{"compound": "In2SeS2", "space_group": "I4_1md, no. 109", "system": "neutral S monovacancy, S-rich growth conditions", "method": "r²SCAN+rVV10", "unrelaxed formation energy [eV]": 2.98, "change of net moment [μB]": 0.0}
{"compound": "Zr3Si", "space_group": "P4_2/n, no. 86", "system": "neutral Si monovacancy, Si-rich growth conditions", "method": "r²SCAN", "unrelaxed formation energy [eV]": 4.08, "change of net moment [μB]": 0.0}
{"compound": "GaMo4S8", "space_group": "F-43m", "system": "neutral Mo vacancy, Mo-rich", "method": "r²SCAN", "unrelaxed formation energy [eV]": 3.41, "change of net moment [μB]": 0.0}